{"compound": "CrInAsO₆", "space_group": "P4₂nm, no. 102", "method": "r2SCAN+U", "hull distance [meV per atom]": 127, "calculated density [g/cm^3]": 6.01}
{"compound": "Al₃MnGd₂", "space_group": "P6₃/mmc, no. 194", "method": "r²SCAN", "magnetic moment [μB per atom]": 1.99}
{"compound": "CuSrBaAs₂", "space_group": "Cmc2₁, no. 36", "method": "PET-OMat-S (machine-learned potential)", "remark": "doubtful: it relaxed to a cell whose proportions differ from the given one's by over 8%", "cell volume per atom [A^3/atom]": 29.6}
{"compound": "a-Ti₂₀.₉Hf₁₀.₆Pb₂.₇O₆₅.₈", "method": "r2SCAN+rVV10", "remark": "a learned potential made the glass", "mass density (ρ) [g/cm^3]": 6.23}